Simulation summary

In the lab, CsEuSiS4 (orthorhombic) shows a density of 3.856 g/cm³ (X-ray density). According to r²SCAN+rVV10, CsEuSiS₄ [P2₁2₁2₁, No. 19] has a convex hull distance ΔE_hull of 0.0 meV atom⁻¹, a cohesive energy of 4.43 eV/atom and a ρ of 3.82 g cm⁻³.
According to r²SCAN, CsIn(HPO₄)₂ [P1̄, No. 2] has a convex hull distance ΔE_hull of 0.0 meV atom⁻¹, a cohesive energy of 4.77 eV/atom and a ρ of 3.96 g cm⁻³.